Q: What does HSE06+D3 give for CdIn2SnP4 (space group No. 121)?
A: The volume of the unit cell (16 atoms) is 393.8 Å³ and the volume per atom is 24.61 Å³.

Task: estimate the MACE-MPA-0 (machine-learned potential) result for GaSbSe3 (space group No. 71).
Answer: cell volume V 492.4 Å³ and number of formula units Z 4

Q: What does HISS give for In6AsP2Sb3 (space group No. 12)?
A: The cell volume V (Z = 2) is 581.8 Å³.

Q: What does HISS give for ScAlNAs (space group No. 160)?
A: The cell volume (hexagonal axes, 24 atoms) is 427.0 Å³.

Task: estimate the DFT (PBEsol) result for BaAuSbTe3 (space group No. 11).
Answer: volume of the conventional unit cell 385.0 Å³ and number of atoms in the cell 12

Q: What does r²SCAN+rVV10 give for Al(NO3)3·6H2O (space group C2/c)?
A: The unit-cell volume (124 atoms) is 1110 Å³.

Task: estimate the PET-MAD-S 1.6 (machine-learned potential) result for InAlGa2AsSb3 (space group No. 6).
Answer: unit cell volume 231.2 Å³, number of formula units Z 1 and volume per atom 28.91 Å³

Task: estimate the DFT (PBEsol) result for AuInSb (space group No. 38).
Answer: unit cell volume (Z = 8) 589.0 Å³